With GGA-PBEsol, we obtain for rh-In<sub>2</sub>O<sub>3</sub> a unit cell volume (hexagonal axes) of 383.7 Å³ and a number of formula units Z of 6.

With GGA-PBE, we obtain for LiSrNb<sub>2</sub>O<sub>6</sub> (space group #65) a cell volume (20 atoms) of 253.1 Å³.

Calculations on Ti<sub>3</sub>TaSe<sub>8</sub> (space group #164) with GFN1-xTB (tight binding) (remark: doubtful: it relaxed to a cell whose proportions differ from the given one's by over 8%) yield a conventional cell volume (Z = 1) of 228.6 Å³ and a volume per atom of 19.05 Å³.

With r2SCAN meta-GGA, we obtain for Sr<sub>4</sub>Mg<sub>3</sub>Al (space group #123) a cell volume of 282.0 Å³, a number of atoms in the cell of 8 and a volume per atom of 35.25 Å³.

Calculations on BaMgTe<sub>2</sub> (space group #123) with HSE06 hybrid DFT yield a conventional cell volume (4 atoms) of 145.3 Å³ and a volume per atom of 36.32 Å³.

With GGA-PBEsol, we obtain for NiAs-type NiSb a volume of the unit cell of 67.34 Å³ and a number of atoms in the cell of 4.

With r2SCAN meta-GGA, we obtain for BiIrTe (space group #31) a cell volume V (Z = 2) of 147.6 Å³ and a volume per atom of 24.60 Å³.

With r2SCAN meta-GGA, we obtain for Zr3O (space group P6322) a unit cell volume (8 atoms) of 143.7 Å³.

Calculations on GdRu<sub>3</sub>Si<sub>2</sub> (space group #191) with GGA-PBEsol yield a volume of the unit cell of 94.94 Å³ and a number of atoms in the cell of 6.

With SevenNet-l3i5+D3(BJ) (machine-learned potential), we obtain for Cd<sub>2</sub>GeO<sub>4</sub> (space group #12) a volume of the conventional unit cell (Z = 2) of 167.3 Å³ and a volume per atom of 11.95 Å³.

With GGA-PBE, we obtain for RbLuTiO<sub>4</sub> (space group #129) a cell volume V (14 atoms) of 203.7 Å³ and a volume per atom of 14.55 Å³.

With r2SCAN+rVV10, we obtain for TiV2MoO10 (space group Pc) a conventional cell volume of 420.8 Å³ and a number of atoms in the cell of 28.

Calculations on Zr<sub>2</sub>PdSi<sub>2</sub> (space group #12) with GGA-PBEsol yield a unit cell volume (10 atoms) of 166.4 Å³.

Calculations on AlAsO<sub>4</sub> (space group #2) with r2SCAN meta-GGA yield a conventional cell volume of 403.9 Å³ and a number of formula units Z of 6.

With DFT-LDA, we obtain for Ga2Al3Sb5 (space group Imm2) a cell volume of 562.2 Å³, a number of formula units Z of 2 and a volume per atom of 28.11 Å³.

With rev-vdW-DF2, we obtain for TaPtTe<sub>4</sub> (space group #10) a conventional cell volume (6 atoms) of 170.9 Å³.

With rev-vdW-DF2, we obtain for NaSnAs (space group #166) a unit cell volume (hexagonal axes) of 469.3 Å³ and a number of atoms in the cell of 18.

Calculations on Sr<sub>3</sub>Fe<sub>2</sub>WO<sub>9</sub> (space group #12) with r2SCAN+U yield a unit cell volume (Z = 4) of 737.4 Å³.

Calculations on Ba<sub>2</sub>ZrTiO<sub>6</sub> (space group #225) with MACE-MPA-0 (machine-learned potential) yield a unit cell volume of 568.7 Å³ and a number of atoms in the cell of 40.

Calculations on Ag<sub>2</sub>In<sub>2</sub>SnSb (space group #160) with MACE-MPA-0 (machine-learned potential) yield a cell volume V (hexagonal axes) of 472.6 Å³ and a number of formula units Z of 3.

With GGA-PBE, we obtain for Nb<sub>4</sub>TaC<sub>2</sub>N<sub>3</sub> (space group #6) a volume of the unit cell (Z = 1) of 111.2 Å³.

Calculations on In<sub>2</sub>RuMoSe<sub>6</sub> (space group #1) with r2SCAN+rVV10 yield a volume of the unit cell (60 atoms) of 1469 Å³.

With MS-B86bl, we obtain for SnO<sub>2</sub> (space group #62) a volume of the conventional unit cell (12 atoms) of 143.4 Å³.

With r2SCAN meta-GGA, we obtain for LaTe (space group #194) a unit cell volume (4 atoms) of 140.2 Å³.